When Lu5Ir3 [P63/mcm] is calculated with r2SCAN, the L* is 78, the redness (a*) is 7, the CIELAB b* is 0.00 and the C* value in CIELAB color space is 7.

When C16H10FNOS [P-1] is calculated with r2SCAN+rVV10, the shear modulus of elasticity is 4.4 GPa, the Young's modulus is 11.8 GPa, the Poisson ratio is 0.33, the D_calc is 1.45 g/cm^3, the incompressibility K is 10.4 GPa and the Ranganathan–Ostoja-Starzewski anisotropy index is 1.5.

When 2H-LaBr2 [P63/mmc] is calculated with r2SCAN+rVV10, the square root of the per-axis mean-square displacement (MSD) of La at 298 K is 0.110 Å and the square root of the per-axis mean-square displacement (MSD) of Br at 298 K is 0.127 Å.

When ScAgBaSeS2 [No. 63] is calculated with r2SCAN, the V/N is 24.0 A^3/atom.

When Zn2Ir4FeHf [No. 123] is calculated with r2SCAN, the reflectance (λ = 450 nm) is 54 %, the reflectance (λ = 550 nm) is 54 %, the reflectance (λ = 633 nm) is 54 % and the reflectance (λ = 650 nm) is 55 %.

When Bi2Mg2Eu [No. 164] is calculated with r2SCAN+rVV10, the energy above hull (E_hull) is 0.0 meV per atom, the cohesive energy (E_coh) is 2.95 eV atom⁻¹, the D_calc is 6.67 g/cm^3 and the ΔH_f (incl. SOC) is -0.696 eV atom⁻¹.

We ran r2SCAN on Al6IrCa [No. 123] and found that its E_f is -0.47 eV atom⁻¹.

When AuBaTeF [No. 129] is calculated with r2SCAN+rVV10 shifted to the HSE06 gap, the long-wavelength refractive index is 2.73, the optical permittivity ε_opt is 7.47, the optical constant n at 589 nm is 3.12, the long-wavelength Δn is 0.221, the Δn at 589 nm is 0.428 and the direct absorption onset at α = 1 μm⁻¹ is 1.90 eV.

When a defect pair of Mg replacing Al and an Al monovacancy in alpha-aluminum oxide [No. 167] is calculated with HSE06 (remark: Mg_Al–v_Al(+1) can rearrange into a lower defect; the host may rearrange around Mg_Al–v_Al(+1); Mg_Al–v_Al can rearrange into a lower defect; v_Al(+2) can rearrange into a lower defect; the host may rearrange around v_Al(+2); v_Al can rearrange into a lower defect), the association energy for (Mg_Al–V_Al)[+1] from Mg_Al[-1] + V_Al[+2] (> 0 is attractive) is 1.02 eV.

We ran PBEsol on manganese(II) hexafluorotitanate [No. 225] and found that its ν_H is 0.337, its v_L (polycrystal) is 6.414 km s⁻¹, its S-wave velocity of the polycrystalline material is 3.184 km s⁻¹ and its elastic Debye temperature θ_D is 427.4 K.

When CrCdRb2Cl6 [No. 139] is calculated with r2SCAN+U+rVV10, the net magnetization is 0.40 μB/atom.

We ran HISS on the (11-20) surface of NiAgF2 [R-3m] (7.3 Å film) and found that its net magnetization is 0.48 μB/atom.

When In2ZnGeO6 [No. 146] is calculated with r2SCAN, the largest ω_LO among the polar modes is 674 cm⁻¹.

We ran r2SCAN on the (10-10) surface of RhRu3 [No. 194] and found that its surface energy σ is 2.94 J m⁻².

We ran r2SCAN + SOC on NaAgMn2Cl6 [R3] and found that its magnetocrystalline anisotropy K is -0.023 MJ/m³ and its E_MCA is -0.016 meV per magnetic atom.

When HfMnSr2S5 [No. 36] is calculated with r2SCAN and PBEsol+U, the maximum longitudinal piezoelectric stress coefficient is 0.98 C/m², the largest longitudinal piezoelectric charge coefficient is 23.6 pC/N, the maximum shear piezoelectric charge constant is 20.3 pC/N, the magnitude of the piezoelectric charge constant under hydrostatic pressure is 18.0 pC/N, the piezoelectric voltage constant g_33 maximized over crystal orientation is 134 mV m/N and the maximum k_t² is 11.3 %.

When Sr2CaAgN [P4/mmm] is calculated with r2SCAN+rVV10, the average interband contribution to Im(ε) in the 800–2500 nm range is 7.2.

We ran vdW-DF on NaK2I3 [P-3m1] and found that its V/N is 43.0 A^3/atom.

When a Nd monovacancy in NdBa2SbO6 [No. 148] (in the growth that favours it most) is calculated with r2SCAN with HSE06 band edges, the formation energy for E_F in the middle of the band gap is -0.28 eV.

When PtMgY4 [No. 216] is calculated with r2SCAN, the net magnetization is 0.08 μB/atom.

When germanium diselenide [No. 43] (at 300 K) is calculated with r2SCAN+rVV10, the median phonon MFP for thermal transport is 4.1 nm, the κ-weighted median phonon speed is 1.1 km s⁻¹ and the median τ of heat-carrying phonons is 4.0 ps.

We ran r2SCAN on Ni2Y4SiGe3 [No. 8] (remark: doubtful: it includes the strain energy of another functional's geometry) and found that its E_f is -0.88 eV atom⁻¹.

We ran HSE12s on Cu4AgSn [C2] and found that its DOS within ~0.2 eV of E_F is 0.214 states/eV per atom.

When AlGaAu2Ca [No. 119] is calculated with r2SCAN, the orbital-resolved DOS at E_F for Ca 3d (eV⁻¹ per Ca atom) is 0.42, the orbital-resolved DOS at E_F for Au 5d (eV⁻¹ per Au atom) is 0.12, the orbital-resolved DOS at E_F for Ga 4s (eV⁻¹ per Ga atom) is 0.056, the orbital-resolved DOS at E_F for Ga 4p (eV⁻¹ per Ga atom) is 0.56 and the orbital-resolved DOS at E_F for Al 3p (eV⁻¹ per Al atom) is 0.51.